Simulation summary

Q: What does r2SCAN give for tetragonal BiOCl (space group P4/nmm)?
A: The cell volume V is 115.0 Å³, the number of atoms in the cell is 6 and the volume per atom is 19.16 Å³.

Q: What does optB88-vdW give for monoclinic BaBiTe₂F (space group C2/m)?
A: The cell volume V (20 atoms) is 667.7 Å³ and the volume per atom is 33.38 Å³.

Q: What does r2SCAN give for rock-salt GeSe?
A: The cell volume V (Z = 4) is 177.4 Å³.

Q: What does SevenNet-l3i5 (machine-learned potential) give for rhombohedral Al₇P₂As₃Sb₂ (space group R3m)?
A: The cell volume V (hexagonal axes) is 1029 Å³, the number of atoms in the cell is 42 and the volume per atom is 24.50 Å³.

Task: estimate the HSE06 result for rutile SnO₂.
Answer: cell volume V 72.31 Å³, number of atoms in the cell 6 and volume per atom 12.05 Å³

Task: estimate the r2SCAN result for YTc5Si (space group Amm2).
Answer: cell volume V (Z = 2) 235.5 Å³ and volume per atom 16.82 Å³

Task: estimate the r2SCAN result for monoclinic Bi₄Ge₅IrO₁₈ (space group Pm).
Answer: cell volume V 414.7 Å³, number of formula units Z 1 and volume per atom 14.81 Å³

Q: What does r²SCAN+rVV10 give for tetragonal CsPt₃Ga₄ (space group P4/mmm)?
A: The cell volume V (Z = 1) is 178.1 Å³ and the volume per atom is 22.26 Å³.

Q: What does PBE give for tetragonal MnSi₂ (space group I4/mcm)?
A: The cell volume V (Z = 4) is 150.5 Å³.

Task: estimate the SevenNet-l3i5 (machine-learned potential) result for SrTiO3 (space group R3m).
Answer: cell volume V (hexagonal axes) 185.5 Å³ and number of atoms in the cell 15

Task: estimate the PBEsol result for MnFeSn (space group Pnma).
Answer: cell volume V 173.9 Å³ and number of formula units Z 4

Q: What does r²SCAN+rVV10 give for triclinic C₃₂H₁₈F₂₀O₆U (space group P1̄)?
A: The cell volume V is 816.2 Å³ and the number of formula units Z is 1.

Task: estimate the r2SCAN result for trigonal Ta₃Co₇NiAl (space group P3m1).
Answer: cell volume V 151.6 Å³ and number of atoms in the cell 12

Q: What does HSE03 give for trigonal TiNi₂Al₃ (space group P3̄m1)?
A: The cell volume V is 80.53 Å³, the number of formula units Z is 1 and the volume per atom is 13.42 Å³.

Q: What does PET-OMat-S (machine-learned potential) give for cubic ZnN (space group F4̄3m)?
A: The cell volume V is 95.90 Å³ and the number of formula units Z is 4.

Task: estimate the r2SCAN result for FeNiAs (space group P-62m).
Answer: cell volume V (9 atoms) 115.9 Å³

Task: estimate the EAM (force field) result for tetragonal NiPd₃ (space group P4/nmm).
Answer: cell volume V 111.1 Å³, number of atoms in the cell 8 and volume per atom 13.89 Å³

Q: What does HSE06 give for tetragonal Nb₅Cu (space group P4/mmm)?
A: The cell volume V (6 atoms) is 101.2 Å³ and the volume per atom is 16.86 Å³.

Task: estimate the LDA result for InGaN2 (space group I-42d).
Answer: cell volume V 209.7 Å³, number of formula units Z 4 and volume per atom 13.11 Å³

Q: What does r2SCAN give for monoclinic LaCdAl (space group C2/m)?
A: The cell volume V (12 atoms) is 309.2 Å³.

Task: estimate the PBEsol result for triclinic AgZnInTe₂Se (space group P1).
Answer: cell volume V (12 atoms) 350.9 Å³

Task: estimate the r²SCAN+D3(BJ) result for tetragonal AgZn₂AlSe₄ (space group I4̄2m).
Answer: cell volume V (Z = 2) 372.4 Å³

Q: What does r2SCAN give for LaNi2Ga (space group Pmma)?
A: The cell volume V (8 atoms) is 141.5 Å³.

Q: What does r2SCAN give for tilasite (CaMg(AsO₄)F)?
A: The cell volume V (32 atoms) is 388.5 Å³.

Q: What does PET-OMat-S (machine-learned potential) give for orthorhombic CrVS₄ (space group Cmmm)?
A: The cell volume V (Z = 2) is 212.3 Å³.

Task: estimate the PET-MAD-S 1.6 (machine-learned potential) result for hexagonal CsBrF₂ (space group P6₃/mmc).
Answer: cell volume V 247.1 Å³, number of formula units Z 2 and volume per atom 30.89 Å³

Q: What does r2SCAN give for tetragonal LuCo₂Ge₂ (space group I4/mmm)?
A: The cell volume V (10 atoms) is 150.2 Å³.

Q: What does BEEF-vdW give for tetragonal Ti₃MoWAl (space group I4/mmm)?
A: The cell volume V (24 atoms) is 388.3 Å³.

Task: estimate the PET-OMAD-S (machine-learned potential) result for cubic ordered Al₀.₇₅Ga₀.₂₅N (space group P4̄3m).
Answer: cell volume V 85.69 Å³ and number of atoms in the cell 8

Task: estimate the r2SCAN result for orthorhombic SiO₂ (space group C222₁).
Answer: cell volume V 357.8 Å³, number of atoms in the cell 24 and volume per atom 14.91 Å³

Q: What does HSE06 give for Ni2ZrAl (space group Fm-3m)?
A: The cell volume V (Z = 4) is 225.1 Å³.

Q: What does HSE06 give for Ni5Si (space group C2/m) (remark: doubtful)?
A: The cell volume V is 130.9 Å³ and the number of formula units Z is 2.